Mn2Fe2PdNi (P2/m, no. 10) was studied in HSE06, where its cell volume V equals 84.90 Å³ and its number of atoms in the cell equals 6.